Computed values

Q: What does r²SCAN give for monoclinic YSc3O (P21/c, No. 14)?
A: The r²SCAN adhesion energy per unit area on magnesium (0001) is 1.28 J/m^2, the interface energy γ_int with the (0001) face of magnesium from r²SCAN is 0.51 J/m^2 and the wetting ratio Wad/2γ with Mg(0001) (r²SCAN) is 1.05.